HSE06 run on NbAgCl6 in R3 finished: calculated smallest direct gap = 2.68 eV
HSE06 run on potassium sodium hexafluorosilicate (KNaSiF6) in P4/nmm finished: calculated band gap = 9.47 eV